Calculated properties

Mg$_2$Rh$_6$C (Fm$\bar{3}$m)
functional: HSE06
cell volume (Z = 4): 478.4 Å³
volume per atom: 13.29 Å³

Ac$_2$MgMnO$_6$ (Fm$\bar{3}$m)
functional: r2SCAN+U
cell volume (Z = 4): 486.0 Å³
volume per atom: 12.15 Å³

SeTe2 (P1)
functional: LDA
cell volume: 173.2 Å³
number of atoms in the cell: 6

Ca3GaAsO3 (P63/mmc)
functional: MACE-MPA-0 (machine-learned potential)
cell volume: 326.0 Å³
number of atoms in the cell: 16
volume per atom: 20.38 Å³

SnHgAu2Te4 (#121)
functional: r2SCAN+SOC
cell volume: 529.9 Å³
number of formula units Z: 2
volume per atom: 33.12 Å³

In3BP2As2 (Amm2)
functional: HSE06
cell volume (16 atoms): 369.1 Å³

Cu$_2$BeF$_6$ (Pnma)
functional: r2SCAN+rVV10
cell volume (36 atoms): 396.0 Å³
volume per atom: 11.00 Å³

VPtTe4 (P2/m)
functional: MACE-MPA-0 (machine-learned potential)
cell volume (6 atoms): 163.1 Å³
volume per atom: 27.18 Å³